DFT results

AgSe2Y in C2, No. 5 by PBEsol on HSE06 bands + SOC -> electron mobility (directional average, 300 K) 55.95 cm² V⁻¹ s⁻¹, 300 K hole mobility μp, avg. over crystal directions 61.63 cm² V⁻¹ s⁻¹